At the HSE06 level, O on P's site next to S on P's site in zinc-blende GaP (F-43m) (remark: the host may rearrange around O_P–S_P(0); shallow levels aren't counted) shows a q_min (most negative stable charge) of 0 e. According to HSE06, the C-vacancy pair (C_{N}–V_{Ga}) in wurtzite gallium nitride (P63mc, no. 186) (remark: C_N–v_Ga can rearrange into a lower defect; shallow levels aren't counted) has a q_min (most negative stable charge) of -3 e.